r2SCAN run on Al2CTe (I-42d) finished: net magnetic moment = 0.00 μB per formula unit
r2SCAN run on HfZr5N8 (P21/m, No. 11) finished: net magnetic moment = 0.00 μB per formula unit
r²SCAN+U run on Pb2PtPuO6 (C2/m, No. 12) finished: net magnetic moment = 0.00 μB per formula unit
r²SCAN+U run on Tl2NpW3O12 (R-3m, No. 166) finished: net magnetic moment = 0.00 μB per formula unit